DFT results

compound & space group & method & result \\
\hline
InGaAlP3 & P3m1 & PBEsol & unit cell volume 131.5 Å³; number of formula units Z 1 \\
Cu2BeSiS4 & I-42m & r2SCAN & volume of the unit cell (16 atoms) 265.6 Å³; volume per atom 16.60 Å³ \\
Ca2As3 & P2/c & r2SCAN & cell volume (40 atoms) 962.0 Å³ \\
BaAgIn6 & P4/mmm & optB88-vdW & cell volume V (8 atoms) 228.3 Å³; volume per atom 28.54 Å³ \\
ZrNbSe4 & I-4m2 & r2SCAN & unit cell volume 290.9 Å³; number of formula units Z 2 \\
ScRh3 & Pm-3m & r²SCANh & volume of the unit cell 58.56 Å³; number of formula units Z 1; volume per atom 14.64 Å³ \\
rhombohedral perovskite LaCoO3 & - & r²SCANh & volume of the unit cell (hexagonal axes) 327.3 Å³; number of atoms in the cell 30 \\
Bi2SSe2 & C2/m & AM05 & unit cell volume 604.4 Å³; number of formula units Z 4 \\
Ca2WTiO6 & C2/m & HSE06 & cell volume (Z = 2) 230.7 Å³; volume per atom 11.53 Å³ \\
Mg2PbSnSe4 & Pmm2 & GAM & volume of the conventional unit cell 216.9 Å³; number of formula units Z 1; volume per atom 27.11 Å³ \\
In27As26I & F-43m & PBEsol & conventional cell volume 6236 Å³; number of formula units Z 4 \\
BiScO3 & R3c & SevenNet-0 (machine-learned potential) & volume of the conventional unit cell (hexagonal axes, Z = 6) 421.9 Å³ \\
GeSi5 & C2/m & GFN1-xTB (tight binding) & unit cell volume 535.4 Å³; number of atoms in the cell 24 \\
Mn2Hg2STe3 & R3m & r2SCAN & conventional cell volume (hexagonal axes) 748.9 Å³; number of formula units Z 3; volume per atom 31.20 Å³ \\
Ir5InAl4 & P4/mmm & r²SCAN-L & unit cell volume 143.1 Å³; number of formula units Z 1 \\
LiAuTe & P4/nmm & r2SCAN & unit cell volume (Z = 2) 138.5 Å³ \\
MnPd3 & R-3m & MACE-MPA-0 (machine-learned potential) & unit cell volume (hexagonal axes, 12 atoms) 184.8 Å³ \\
Cu2ZnSnTe2S2 & C2 & HSE06 & unit cell volume (Z = 2) 387.8 Å³ \\
Ca2AlGe2 & Ibam & r2SCAN & unit cell volume 500.6 Å³; number of formula units Z 4 \\
Cr2WSe5 & P3m1 & r²SCAN+rVV10 & volume of the unit cell 163.1 Å³; number of atoms in the cell 8; volume per atom 20.39 Å³ \\
PdS2F6 & P-1 & rev-vdW-DF2 & cell volume V 135.5 Å³; number of atoms in the cell 9 \\
Cs2LiRhCl6 & P-3m1 & vdW-DF3-opt2 & unit cell volume 259.3 Å³; number of formula units Z 1 \\
LiLuPtGe & F-43m & PBEsol & unit cell volume (Z = 4) 258.4 Å³; volume per atom 16.15 Å³ \\
Gd3Mo6SbO24 & P1 & r2SCAN & unit cell volume 474.6 Å³; number of atoms in the cell 34 \\